DFT results

[PBEsol] MgMo2O4 in Fd-3m, at 6 GPa: lowest ω_opt(Γ) (< 0 if imaginary) = -491.9 1/cm
[r2SCAN+rVV10 with HSE06 band edges] Cmc21 Gd3GaO6(110) on P42/nmc ZrO2(100) (remark: 4f levels left out): band offset VBM(Gd₃GaO₆) − VBM(ZrO₂) = 0.78 eV, band offset CBM(Gd₃GaO₆) − CBM(ZrO₂) = 0.41 eV
[r2SCAN] Zn5SeS4 in P3m1: V/N = 20.2 Å^3/atom
[r2SCAN + SOC] LaAgMo₂O₈ in I4̄, electron carriers: peak thermoelectric power factor per relaxation time at 300 K = 9.2 ×10¹⁰ W/(m K² s), peak thermoelectric power factor per relaxation time at 600 K = 17 ×10¹⁰ W/(m K² s), peak thermoelectric power factor per relaxation time at 900 K = 22 ×10¹⁰ W/(m K² s)
[PBEsol] CuCNS in P6₃mc, +0.5% (101̄0) biaxial strain: lowest ω_opt(Γ) (< 0 if imaginary) = 31.92 1/cm, mean clamped-ion dielectric constant = 5.029, n_∞ (orientational average) = 2.243
[r2SCAN] Cu4NiS4 in I-42m: zz component of the Ni electric-field-gradient tensor in its principal axis system = 0.28 ×10²¹ V/m², quadrupole asymmetry parameter for nickel = 0.00, Ni quadrupolar coupling magnitude = 1.09 MHz, highest ν_NQR(Ni) = 0.543 MHz, zz component of the S electric-field-gradient tensor in its principal axis system = 4.50 ×10²¹ V/m², quadrupole asymmetry parameter for sulfur = 0.15
[r2SCAN+rVV10] CdInPS in R3m, neutral P vacancy, P-rich: unrelaxed formation energy E_f = 3.28 eV, ΔM_tot = 1 μB
[PBEsol] Ga5AlAs4Sb2 in P3m1: lowest ω_opt(Γ) (< 0 if imaginary) = 31.41 1/cm, directionally averaged lattice thermal conductivity κ_L at 300 K = 17.40 W/m·K, lattice thermal conductivity perpendicular to the c axis at 300 K = 20.43 W/m·K, orientation-averaged phonon thermal conductivity at 300 K for isotopically pure material = 17.66 W/m·K
[r2SCAN+rVV10] Sn₂TeSe(0001) surface in R3m, outermost layer Sn, subsurface Te: work function φ = 3.41 eV
[r2SCAN and HSE06] Gd₃CdAlS₇ in P6₃: static dielectric constant κ = 16.7
[r2SCAN+SOC] BaSr2Zn in I4/mmm: V/N = 44.2 Å^3/atom
[r2SCAN+U] CuMgCoO₃ in P3m1: density = 5.09 g/cc, decomposition energy ΔE_d (compound minus competing phases) = 139 meV per atom
[r2SCAN] SrAg₄Ge₂ in Cmmm: unscreened plasma frequency = 5.62 eV, rms electron group velocity at E_F = 8.76 ×10⁵ m/s, resistivity–mean free path product (ρλ) = 14.3 ×10⁻¹⁶ Ω m², smallest intraband plasma frequency = 4.91 eV, Drude plasma energy (maximum over directions) = 6.64 eV, ρ_0λ along the best axis = 11.4 ×10⁻¹⁶ Ω m²
[HSE06] AgCNH₂S₂ in I4̄2d: calculated energy band gap = 2.96 eV
[PBEsol+U] SnV₃O₈ in P1 (remark: signs depend on the cell's orientation): piezoelectric coefficient e31 = -0.23 C/m2, piezoelectric coefficient e32 = -0.71 C/m2, piezoelectric coefficient e33 = -0.94 C/m2, piezoelectric coefficient e34 = -0.23 C/m2, piezoelectric coefficient e35 = 0.14 C/m2, piezoelectric coefficient e36 = -0.37 C/m2
[HSE06] Bi2Fe2Al2O9 in Pbam: calculated energy band gap = 3.72 eV